Computed values

DFT-PBEsol run on MgCaO2 (R-3m) finished: conventional cell volume (hexagonal axes) = 137.2 Å³, number of formula units Z = 3
DFT-r2SCAN run on trigonal rubidium hafnium tin oxide Rb₄Hf₄SnO₁₂ (P-3m1) finished: conventional cell volume (Z = 1) = 303.7 Å³, volume per atom = 14.46 Å³
DFT-HSE06 run on tetragonal Ba₂MgS₂I₂ (I4/mmm) finished: conventional cell volume = 448.2 Å³, number of atoms in the cell = 14
SevenNet-0 (machine-learned potential) run on PtAgCu6 (P4/mmm) finished: conventional cell volume (8 atoms) = 105.0 Å³, volume per atom = 13.12 Å³
AM05 run on Li2TiMoO6 (R3) finished: conventional cell volume (hexagonal axes, Z = 3) = 317.3 Å³
DFT-PBE run on brownmillerite-type Sr₂Fe₂O₅ (Ima2) finished: conventional cell volume (36 atoms) = 495.4 Å³
PET-MAD-S 1.6 (machine-learned potential) run on TaIr2 (P6422) finished: conventional cell volume = 140.9 Å³, number of atoms in the cell = 9
DFT-PBEsol run on cubic PtGe (platinum monogermanide) (P2₁3) finished: conventional cell volume = 128.5 Å³, number of atoms in the cell = 8
DFT-HSE06 run on orthorhombic ZnGeSbP (I2₁2₁2₁) finished: conventional cell volume = 385.3 Å³, number of atoms in the cell = 16
r²SCAN+rVV10 run on monoclinic gallium aluminum arsenide GaAl₂As₃ (Cc) finished: conventional cell volume = 543.1 Å³, number of formula units Z = 4, volume per atom = 22.63 Å³
r²SCAN+rVV10 run on Mg26BeO27 (Fm-3m) finished: conventional cell volume = 1968 Å³, number of atoms in the cell = 216
DFT-PBEsol run on triclinic Nb-V-Pt compound NbVPt₁₄ (P-1) finished: conventional cell volume (16 atoms) = 239.3 Å³